compound; symmetry; system; measured; theory; remark; result
L12 trinickel aluminide; -; -; bulk modulus 173.9 GPa (L1_2); rVV10; -; bulk modulus 182 GPa
MoO3(100) on a TmN(100) substrate; -; -; -; r²SCAN+rVV10 with HSE06 band edges; 4f levels left out; "valence offset (film less substrate) -2.19 eV; conduction offset (film less substrate) 0.0811 eV"
trigonal ZnMg2As2; P3m1; -; -; r²SCAN+rVV10; -; bulk modulus 65 GPa
rhombohedral B5PAsSb3; R3m; ε_biax = +1.5% in the (10-10) plane; -; CHGNet 0.3.0 (machine-learned potential); -; lowest optical phonon at the zone centre (negative if imaginary) 39.98 cm⁻¹
TmMg(100)/Zn3P2(001); -; -; -; r²SCAN+rVV10; -; "shortest distance across 2.61 Å; interface dipole -0.70 eV"
hexagonal NiSrAs; P-6m2; -; -; r2SCAN; -; "interband ε2 (0.5 eV) 0.44; interband ε2 (0.75 eV) 32; interband ε2 (1 eV) 11; interband ε2 (1.25 eV) 9.7; interband ε2 (1.5 eV) 7.3; interband ε2 (2 eV) 7.0"
C4H10N4O2; P21/c; -; -; r²SCAN+SOC; -; "valence spin splitting 0.00 meV; valence spin splitting coefficient α 0.00 eV Å; conduction spin splitting 0.00 meV; conduction spin splitting coefficient α 0.00 eV Å"
hexagonal AlNaAsH; P63mc; -; -; MACE-MPA-0 (machine-learned potential); -; "shear modulus (Hill average) 20.72 GPa; Young's modulus (Hill average) 52.47 GPa; elastic constant C11 90.74 GPa; elastic constant C12 35.09 GPa; elastic constant C13 19.05 GPa; elastic constant C33 41.31 GPa"
tetragonal HgCuAgSiSe4; I-4; -; -; r2SCAN; -; "nearest neighbours (Si–Se) 2.30 Å; nearest neighbours (Cu–Se) 2.41 Å; nearest neighbours (Ag–Se) 2.63 Å; nearest neighbours (Hg–Se) 2.72 Å"
rhombohedral Sn2SrAs2; R-3m; electron transport; -; r²SCAN+SOC; The undoped crystal's own electrons and holes change the coefficient by 10 μV/K or more up to 10¹⁹ per cm³ at 300 K, up to 10²⁰ at 600 K and up to 10²⁰ at 900 K, and the second set's often at heavier doping and lower temperature too. Those values hang on the gap, and on giving electrons and holes the same relaxation time. r2SCAN usually makes a gap too narrow. HSE06 gives these bands a gap of 0.03 eV; "Seebeck coefficient at 600 K (doping 1e+18 per cm³) -93 μV/K; Seebeck coefficient at 600 K (doping 1e+19 per cm³) -131 μV/K; Seebeck coefficient at 600 K (doping 1e+20 per cm³) -200 μV/K; Seebeck coefficient at 600 K (doping 1e+21 per cm³) -70 μV/K"
orthorhombic Nb2CaO4; Pbcm; -; -; r²SCAN shifted to the HSE06 gap; -; "refractive index at 589 nm (along a) 3.42; refractive index at 589 nm (along b) 2.22; refractive index at 589 nm (along c) 3.41"
tetragonal AlLi2CaS4; I-42m; -; -; PBEsol; -; lowest optical phonon at the zone centre (negative if imaginary) 123.8 cm⁻¹
monoclinic FePbP2O7; P21/c; at T = 300 K; -; r²SCAN+U; -; "lattice thermal conductivity (a) 1.1 W/(m K); lattice thermal conductivity (b) 1.4 W/(m K); lattice thermal conductivity (c) 0.98 W/(m K)"
full-Heusler MnNi2Ge; -; -; -; r2SCAN; -; "elastic constant (C11) 182 GPa; elastic constant (C12) 170 GPa; elastic constant (C44) 90.8 GPa"
rhombohedral MoZnO2; R-3m; -; -; r²SCAN+U; has imaginary modes; most imaginary phonon frequency -153 cm-1
Y4CuS3; Cmmm; -; -; r2SCAN; -; "permittivity at 633 nm (ε1) -2.2; permittivity at 633 nm (ε2) 10"
monoclinic Pb3K2Br8; C2/m; -; -; r²SCAN+rVV10; -; "nearest neighbours (Pb–Br) 2.95 Å; nearest neighbours (K–Br) 3.24 Å"
Ga2O3-doped ZnO glass (17.6 mol% Ga2O3); -; -; -; r2SCAN; a learned potential made the glass; static dielectric constant 12.263
SrAl2TiO6; R-3; -; -; PBEsol; doubtful; hole mass (harmonic mean over directions) 1.003 m_e
orthorhombic Al2La3Ge3; Cmcm; -; -; r2SCAN; -; volume 24 Å³ per atom
orthorhombic Cu2Ge2Te3; C2221; -; -; r²SCAN+rVV10; -; magnetic moment 0.0 μB per atom
La4PtPTe2; P2/m; -; -; r²SCAN+rVV10; -; volume 31 Å³ per atom
trigonal ScMgRbBr6; P-31c; -; -; r²SCAN+rVV10 shifted to the HSE06 gap; -; "refractive index at long wavelengths 1.76; electronic permittivity 3.10; refractive index at 589 nm 1.80; birefringence at long wavelengths 0.017; birefringence at 589 nm 0.021; Abbe number 27"
CdC6O2N10H8; Fdd2; -; -; HSE06; -; "computed least direct gap 5.71 eV; computed band gap with spin-orbit coupling 5.67 eV"